DFT results

With r2SCAN, we obtain for Sr3CuGa3 (C2/m) an average QTAIM charge of Sr of 1.29 e, an average QTAIM charge of Cu of -0.75 e and an average QTAIM charge of Ga of -1.04 e. With r2SCAN, we obtain for TiIr₆Al₅ (Immm, No. 71) an imaginary part of the dielectric constant due to interband transitions at 3 eV of 16 and an imaginary part of the dielectric constant due to interband transitions at 5 eV of 10. With r2SCAN, we obtain for the (100) surface of Zr4Co3Rh (Pm) (ending in Zr over Co) a vacuum work function of 3.84 eV. With HSE06, we obtain for potassium hexabromohafnate (Fm-3m, No. 225) a computed direct gap Eg^dir of 4.21 eV, a bandgap calculated with spin–orbit coupling (SOC) of 4.04 eV and a computed minimum vertical band gap in the presence of SOC of 4.04 eV. With TM, we obtain for SrCa2As2P (Amm2) an E_f of -1.11 eV per atom. With r2SCAN, we obtain for Cs₂InCrI₆ (Fm-3m, No. 225) (remark: not the ground state) a magnetization M of 0.30 μB per atom. With r²SCAN+rVV10, we obtain for the cubic CdS (110)/tetragonal CdSnAs₂ (110) heterointerface (remark: not checked against measurements) a valence-band edge of CdS above that of CdSnAs₂ of -1.11 eV and a conduction-band edge of CdS above that of CdSnAs₂ of 0.40 eV. With r²SCAN+rVV10, we obtain for ferroelectric orthorhombic ZrO₂ (110) on a cubic GeTe (110) substrate a separation work of 0.771 J/m², a shortest nearest-neighbour distance across the interface of 1.89 Å and an interfacial dipole of -1.61 eV.